Calculations on a randomly substituted solid solution of GdNb$_{0.375}$Ta$_{0.625}$O$_4$ (C2/c, #15) with DFT (r2SCAN) yield a mixing energy of 0.3 meV atom⁻¹, a regular-solution interaction parameter of 0.008 eV per shared site, a net magnetic spin moment μ$_{spin}$ of 0.00 μB/atom, a crystal density of 8.08 g/cc and a (V − V$_{Vegard}$)/V$_{Vegard}$ of -0.1 %.

Calculations on B1 MgO(100) on top of tetragonal AgLaOS(001), fit 2 with r2SCAN+rVV10 yield a shortest film–substrate distance of 2.38 angstrom and an interface dipole Δ of -1.06 eV.

With DFT (r2SCAN), we obtain for M'-TmTaO$_4$ a Tm 5d electron count per atom (filled states) of 1.1, a mean energy of the filled thulium 5d states measured from the valence band edge of -2.93 eV, a Ta 5d electron count per atom (filled states) of 2.3, a mean energy of the filled tantalum 5d states measured from the valence band edge of -3.57 eV, an O 2p electron count per atom (filled states) of 4.9 and a mean energy of the filled oxygen 2p states measured from the valence band edge of -2.22 eV.

With PET-OMAD-S (machine-learned potential), we obtain for Os4Si3Ge (R3) (on the lattice of V4Si3Ge) (remark: without LO-TO splitting) a highest Γ-point phonon frequency of 468 cm⁻¹.

Calculations on Se on As's site in Sr2Zn2As3 (C2/m) (site 4i at 0.35 0 0.71, in the growth that favours it most) with r2SCAN with HSE06 band edges yield an energy of formation for net charge +1 with the electron chemical potential at the VBM of 1.01 eV and an energy of formation for net charge 0 with the electron chemical potential at the VBM of 1.66 eV.

Calculations on BaPdAs (P$\bar{6}$m2, #187) with PET-OMat-S (machine-learned potential) yield a formation energy from the elements of -0.92 eV per atom.

Calculations on ordered ZrGe$_{1.5}$Si$_{0.5}$N$_4$ (Imm2, #44) with hybrid DFT (HSE06) yield a theoretical largest energy gap near the Fermi level of 1.329 eV and a theoretical E$_{LUMO}$ − E$_{HOMO}$ of 1.329 eV.

Calculations on Mg2ZrCu (P4mm) with DFT (r2SCAN) yield a shortest Mg–Cu distance of 2.72 angstrom, a shortest Zr–Cu distance of 2.80 angstrom and a shortest Mg–Mg bond length of 3.11 angstrom.

With r2SCAN+U shifted to the HSE06 gap, we obtain for CsMn$_2$P$_6$O$_{18}$ (P$\bar{1}$, #2) a refractive index n (λ → ∞) of 1.68, a high-frequency dielectric constant ε$_∞$ of 2.83, a long-wavelength Δn of 0.293, a birefringence value (Δn) at λ = 589 nm of 1.154, an E$_{onset}$ (direct absorption, α = 1/μm) of 1.73 eV and a theoretical blueshift of the absorption onset from the bandgap of 0.01 eV.

With r2SCAN+rVV10, we obtain for NbS$_2$F$_2$(001) surface (P$\bar{1}$, #2) (S-terminated, with SF$_2$ beneath, from the bulk band edges) a surface ionisation energy of 5.63 eV.

Calculations on Li$_4$NCl (R$\bar{3}$m, #166) with DFT (r2SCAN) yield a wavenumber of the highest-lying longitudinal polar phonon of 709 cm⁻¹.

Calculations on GaHPo (Cm, #8) with r2SCAN+rVV10 yield an in-plane electron effective mass of 0.19 m₀, a conduction-band density-of-states effective mass of 0.62 m₀, a N$_c$ at 300 K of 1.2e+19 cm⁻³, a spacing of the two lowest CBs of 0.59 eV, a hole effective mass m$_h$* of 1.8 m₀ and an in-plane hole effective mass of 1.6 m₀.

Calculations on a randomly substituted solid solution of Sc$_{0.875}$Gd$_{0.125}$AlO$_3$ (Pnma, #62) with DFT (r2SCAN) yield a mixing energy of 14.0 meV atom⁻¹, a regular-solution interaction parameter of 0.638 eV per shared site, a crystal density of 4.71 g/cc and a (V − V$_{Vegard}$)/V$_{Vegard}$ of 0.3 %.

With DFT (r2SCAN), we obtain for YNiRhGe$_2$ (P4/nmm, #129) a worst-axis resistivity scaling figure of merit ρ$_0$ × λ of 45.9 ×10⁻¹⁶ Ω m².

Calculations on Cd2HgZnSe4 (Ima2) with PET-OMat-S (machine-learned potential) yield an arithmetic mean of the Voigt and Reuss shear moduli of 16.97 GPa, a VRH-averaged elastic modulus E of 45.28 GPa, a highest zone-center phonon frequency of the computed cell of 182.0 cm⁻¹, a total-energy difference E − E(ordered Amm2) of -1.605 meV atom⁻¹, a ν$_H$ of 0.334 and a polycrystalline P-wave velocity of 3.404 km/s.

Calculations on SrCoP$_2$O$_7$ (P2$_1$/c, #14) with r2SCAN+U yield a G-modulus of 40.2 GPa, a Young's modulus of elasticity of 102 GPa, a Poisson ratio of 0.26, a crystal density of 3.81 g/cc, a B of 70.1 GPa and a universal elastic anisotropy index of 0.38.

With DFT (r2SCAN), we obtain for Sm$_3$TaO$_7$ (C222$_1$, #20) (evaluated at temperature T = 600 K) an a-axis lattice thermal conductivity of a single 100 nm grain of 1.3 W/m·K, a single-grain lattice thermal conductivity κ$_l$ (b axis, 100 nm grain) of 1.5 W/m·K and a single-grain lattice thermal conductivity κ$_l$ (c axis, 100 nm grain) of 2.0 W/m·K.

With r2SCAN shifted to the HSE06 gap, we obtain for Ba$_2$La$_2$Si$_4$O$_{13}$ (P$\bar{1}$, #2) a refractive index n (λ → ∞) of 1.75, a high-frequency dielectric constant ε$_∞$ of 3.05, a RI at 589 nm of 1.77, a long-wavelength Δn of 0.005, a birefringence value (Δn) at λ = 589 nm of 0.005 and a constringence of 62.

Calculations on As$_2$Te$_2$Se (R$\bar{3}$m, #166) with HSE06+SOC yield an intrinsic S at T = 600 K (DOS scattering model) of -478 μV K⁻¹ and an intrinsic S at T = 900 K (DOS scattering model) of -311 μV K⁻¹.

With SevenNet-0 (machine-learned potential), we obtain for CsLi$_2$Sb (Pmmn, #59) a bulk modulus of 14 GPa.

Calculations on electrons in the conduction band of Zn$_2$Ta$_2$O$_7$ (C2/m, #12) with HSE06+SOC yield a thermopower at 900 K for a doping level of 1e+18 cm⁻³ of -688 μV K⁻¹, a thermopower at 900 K for a doping level of 1e+19 cm⁻³ of -490 μV K⁻¹, a thermopower at 900 K for a doping level of 1e+20 cm⁻³ of -294 μV K⁻¹ and a thermopower at 900 K for a doping level of 1e+21 cm⁻³ of -120 μV K⁻¹.

With r2SCAN+U, we obtain for the (1$\bar{1}$1) facet of BiNiO(AsO$_4$) (P$\bar{1}$, #2) a surface formation energy of 0.67 J m⁻².

Calculations on MgV$_5$O$_{10}$($\bar{1}$12) surface (P1, #1) with r2SCAN+U+rVV10 yield a surface formation energy of 1.13 J m⁻².

With r2SCANh, we obtain for KBa$_7$Bi$_3$Se$_3$ (R3, #146) a formation energy from the elements of -1.63 eV per atom.